First-principles data

TaW$_{2}$ReOs$_{4}$B$_{2}$ (space group P4/mbm) by DFT (PBE) → calculated band-gap energy 0.00 eV
Co$_{2}$Si (space group Pnma) by r2SCAN meta-GGA → magnetization 0.57 T, spin polarization ratio at the Fermi energy (absolute value) 29 %
Hf$_{5}$Ir$_{3}$ (space group P6$_{3}$/mcm) by DFT (PBE) → cell volume per atom 19.1 Å³/atom
Mn$_{4}$CoSb$_{4}$ (space group P$\bar{6}$m2) by r2SCAN meta-GGA → largest local moment 3.95 μB, magnetization 1.05 T, spin polarization ratio at the Fermi energy (absolute value) 8 %, energetic preference for ferromagnetism over the lowest-lying alternative ordering 17 meV per magnetic atom
TiMoC (space group I4$_{1}$md) by DFT (PBEsol) → a-axis length 4.218 Å, unit-cell edge length c 8.510 Å, ρ 6.836 g/cm^3, average nearest-neighbor distance 2.033 Å
HfMoTc2 (space group Fm-3m) by DFT (PBEsol) → net magnetization 0.00 μB per atom
Ti$_{2}$RuAl$_{5}$ (space group P4/mmm), fixed W$_{2}$RuAl$_{5}$ cell by DFT (PBEsol) → mean density of states in a window of roughly ±0.2 eV centred on E$_{F}$ 0.820 states/eV per atom
CuInTe2 (space group P3m1) by PET-OMAD-S (machine-learned potential) → C$_{11}$ 66.16 GPa, C$_{12}$ 43.12 GPa, C$_{13}$ 28.44 GPa, C$_{33}$ 85.32 GPa, C$_{44}$ -15.10 GPa
ScPt$_{2}$ (space group Fd$\bar{3}$m) by DFT-LDA → cell volume per atom 16.7 Å³/atom
4H-ZnS (space group P63mc) by DFT (PBEsol) → softest optical mode frequency at q = 0 (negative if unstable) 56.83 cm⁻¹, lattice thermal conductivity (κ$_{xx}$ + κ$_{yy}$ + κ$_{zz}$)/3 at room temperature 34.53 W/m-K, in-plane (⊥ c) lattice thermal conductivity at room temperature 35.31 W/m-K, lattice thermal conductivity parallel to c (300 K) 32.98 W/m-K, directionally averaged lattice thermal conductivity at room temperature without isotope scattering 39.15 W/m-K; vs experiment: ZnS (wurtzite, P63mc): thermal conductivity = 27 W/(m K) (in the basal plane); ZnS (zincblende, F-43m): thermal conductivity = 26.4 W/(m K) (273 K, natural mineral), thermal conductivity = 0.264 W/(cm K) (273 K)
CaC2-type YC$_{2}$(100) surface, film thickness 3.6 Å by DFT-LDA (remark: doubtful: it includes the strain energy of another functional's geometry) → specific surface energy 1.31 J/m^2
Cu$_{3}$TaPdTe$_{4}$ (space group P$\bar{4}$3m) by r2SCAN meta-GGA → net magnetization 0.00 μB per atom
BaMg$_{4}$Si$_{3}$ (space group P4/mmm) by r2SCAN meta-GGA → ρ 2.90 g/cm^3, E$_{hull}$ (compound itself excluded from the hull) -11 meV atom⁻¹, cohesive energy per atom 3.20 eV atom⁻¹, electronic DOS g(E$_{F}$) 0.11 per eV per atom
SiO2: α-quartz with 1 O, 1 P and 3 H added, and 1 Si removed, in charge state +1, structure d230e4 by PBEsol → E − E$_{start}$ -1.61 eV
CrMoCl$_{4}$F$_{2}$ (space group P4/m) by PBE+U → net magnetization 0.00 μB per atom
Th2SbTe (space group R-3m) by r2SCAN meta-GGA → net magnetization 0.00 μB per atom
B2 ZrOs(110) surface by DFT (PBE) → specific surface energy 2.31 J/m^2
HfSSe (space group P3m1), 2D sheet, 3-layer by PET-OMAD-S+D3(BJ) (machine-learned potential) → energy of cleavage 0.72 J/m^2
4H-Au (space group P63/mmc) by PET-OMat-S (machine-learned potential) → C$_{44}$ 9.33 GPa, ν$_{VRH}$ 0.464, polycrystalline longitudinal elastic wave velocity v$_{l}$ 2.825 km/s, aggregate shear-wave velocity V$_{S}$ 0.736 km/s, Debye temperature from elastic constants 95.54 K; vs experiment: Au (Fm-3m): Poisson's ratio = 0.4 (298 K), longitudinal speed of sound = 3280 m/s; Au (phase not stated): transverse speed of sound = 1.2 km/s (293 K, isotropic solid), Debye temperature = 165 K (value at absolute zero)
ScBe$_{2}$CN (space group C2/m) by r2SCAN meta-GGA → net magnetization 0.00 μB per atom
A15 Mo$_{3}$Ga (space group Pm$\bar{3}$n) by DFT (PBE) → ρ 9.71 g/cm^3, E$_{hull}$ (compound itself excluded from the hull) -122 meV atom⁻¹, cohesive energy per atom 5.55 eV atom⁻¹, electronic DOS g(E$_{F}$) 0.48 per eV per atom
MgZr$_{4}$C$_{2}$N$_{3}$ (space group P3m1) by r2SCAN meta-GGA → net magnetization 0.00 μB per atom
HoTlIn6 (space group P4/mmm) by a learned potential, quasi-harmonic to first order, on a structure that the potential relaxed and DFT didn't → direction-averaged linear CTE at room temperature (MLIP) 23.8 ×10⁻⁶ K⁻¹, mean Grüneisen constant at room temperature using a machine-learned force field 2.16, thermal pressure coefficient αK_T at room temperature (MLIP) 3.52 MPa/K, axial thermal expansivity along a at room temperature using a machine-learned force field 28.9 ×10⁻⁶ K⁻¹, linear thermal expansion coefficient along the b axis at room temperature from a machine-learned potential 28.9 ×10⁻⁶ K⁻¹, axial thermal expansivity (1/c)(dc/dT) at room temperature from an ML potential 13.6 ×10⁻⁶ K⁻¹
TiSeTe, 2D sheet by PBE+D3(BJ) → mean density of states in a window of roughly ±0.2 eV centred on E$_{F}$ 0.448 states/eV per atom